Computed values

- Sc6PtP2Se3 (C2/m): r²SCAN distance to the convex hull 66 meV per atom, atomisation energy per atom 5.39 eV atom⁻¹, total density of states (TDOS) at E$_F$ 0.51 per eV per atom, Sommerfeld parameter γ from the bare DOS at E$_F$ 14.5 mJ/(mol K²), crystal density 5.30 g/cc, DFT+SOC formation energy -1.701 eV atom⁻¹
- Sn$_4$Pt$_2$Ca$_3$ (C2/m, No. 12): r²SCAN distance to the convex hull 46 meV per atom, atomisation energy per atom 4.21 eV atom⁻¹, total density of states (TDOS) at E$_F$ 0.38 per eV per atom, Sommerfeld parameter γ from the bare DOS at E$_F$ 8.10 mJ/(mol K²), crystal density 7.23 g/cc, DFT+SOC formation energy -0.790 eV atom⁻¹
- MnSc$_4$Ge$_8$ (Pmm2, No. 25): r²SCAN distance to the convex hull 88 meV per atom, atomisation energy per atom 4.37 eV atom⁻¹, total density of states (TDOS) at E$_F$ 0.41 per eV per atom, Sommerfeld parameter γ from the bare DOS at E$_F$ 12.7 mJ/(mol K²), crystal density 5.73 g/cc
- AlMoSb (I4mm, No. 107): r²SCAN distance to the convex hull 87 meV per atom, atomisation energy per atom 4.07 eV atom⁻¹, total density of states (TDOS) at E$_F$ 0.09 per eV per atom, Sommerfeld parameter γ from the bare DOS at E$_F$ 0.66 mJ/(mol K²), crystal density 7.95 g/cc, DFT+SOC formation energy -0.142 eV atom⁻¹
- Rh$_2$TaTe$_6$ (C2/m, No. 12): r²SCAN+rVV10 distance to the convex hull 79 meV per atom, atomisation energy per atom 4.29 eV atom⁻¹, total density of states (TDOS) at E$_F$ 0.41 per eV per atom, Sommerfeld parameter γ from the bare DOS at E$_F$ 8.73 mJ/(mol K²), crystal density 8.45 g/cc, DFT+SOC formation energy -0.391 eV atom⁻¹
- V$_2$Hf$_2$C$_3$ (C2/m, No. 12): r²SCAN distance to the convex hull 25 meV per atom, atomisation energy per atom 7.26 eV atom⁻¹, total density of states (TDOS) at E$_F$ 0.37 per eV per atom, Sommerfeld parameter γ from the bare DOS at E$_F$ 6.09 mJ/(mol K²), crystal density 9.73 g/cc, DFT+SOC formation energy -0.840 eV atom⁻¹
- Sc$_5$Y$_2$ (C2/m, No. 12): r²SCAN distance to the convex hull 94 meV per atom, atomisation energy per atom 3.96 eV atom⁻¹, total density of states (TDOS) at E$_F$ 1.04 per eV per atom, Sommerfeld parameter γ from the bare DOS at E$_F$ 17.15 mJ/(mol K²), crystal density 3.45 g/cc
- LaPdSn3 (Pmn21): r²SCAN distance to the convex hull 40 meV per atom, atomisation energy per atom 4.22 eV atom⁻¹, total density of states (TDOS) at E$_F$ 0.25 per eV per atom, Sommerfeld parameter γ from the bare DOS at E$_F$ 2.95 mJ/(mol K²), crystal density 7.70 g/cc, DFT+SOC formation energy -0.658 eV atom⁻¹
- MgRaSi (P4/nmm, No. 129): r²SCAN distance to the convex hull 0.0 meV per atom, atomisation energy per atom 2.98 eV atom⁻¹, total density of states (TDOS) at E$_F$ 0.09 per eV per atom, Sommerfeld parameter γ from the bare DOS at E$_F$ 0.63 mJ/(mol K²), crystal density 5.14 g/cc, DFT+SOC formation energy -0.370 eV atom⁻¹
- Ni$_4$La$_3$ (Immm, No. 71): r²SCAN distance to the convex hull 10 meV per atom, atomisation energy per atom 4.60 eV atom⁻¹, total density of states (TDOS) at E$_F$ 0.82 per eV per atom, Sommerfeld parameter γ from the bare DOS at E$_F$ 13.51 mJ/(mol K²), crystal density 7.28 g/cc
- Au3Zn4 (R-3m): r²SCAN distance to the convex hull 8 meV per atom, atomisation energy per atom 2.52 eV atom⁻¹, total density of states (TDOS) at E$_F$ 0.26 per eV per atom, Sommerfeld parameter γ from the bare DOS at E$_F$ 4.34 mJ/(mol K²), crystal density 12.12 g/cc, DFT+SOC formation energy -0.221 eV atom⁻¹
- Sn$_4$Cu$_2$Pt (R$\bar{3}$m, No. 166): r²SCAN distance to the convex hull 48 meV per atom, atomisation energy per atom 3.93 eV atom⁻¹, total density of states (TDOS) at E$_F$ 0.35 per eV per atom, Sommerfeld parameter γ from the bare DOS at E$_F$ 5.81 mJ/(mol K²), crystal density 9.24 g/cc, DFT+SOC formation energy -0.129 eV atom⁻¹
- Er5Rh4Ge10 (P4/mbm): r²SCAN distance to the convex hull 0.0 meV per atom, total density of states (TDOS) at E$_F$ 0.34 per eV per atom, Sommerfeld parameter γ from the bare DOS at E$_F$ 15.2 mJ/(mol K²), crystal density 9.24 g/cc
- Cu$_4$Ni$_{15}$Fe (P4/mmm, No. 123): r²SCAN distance to the convex hull 43 meV per atom, atomisation energy per atom 4.49 eV atom⁻¹, total density of states (TDOS) at E$_F$ 0.73 per eV per atom, Sommerfeld parameter γ from the bare DOS at E$_F$ 34.6 mJ/(mol K²), crystal density 9.21 g/cc
- SnRhPd$_2$ (I$\bar{4}$m2, No. 119): r²SCAN distance to the convex hull 56 meV per atom, atomisation energy per atom 4.60 eV atom⁻¹, total density of states (TDOS) at E$_F$ 0.39 per eV per atom, Sommerfeld parameter γ from the bare DOS at E$_F$ 3.68 mJ/(mol K²), crystal density 11.45 g/cc, DFT+SOC formation energy -0.369 eV atom⁻¹
- Sn$_5$Ag$_4$Ba$_2$ (Immm, No. 71): r²SCAN distance to the convex hull 117 meV per atom, atomisation energy per atom 3.18 eV atom⁻¹, total density of states (TDOS) at E$_F$ 0.42 per eV per atom, Sommerfeld parameter γ from the bare DOS at E$_F$ 10.8 mJ/(mol K²), crystal density 7.25 g/cc, DFT+SOC formation energy -0.280 eV atom⁻¹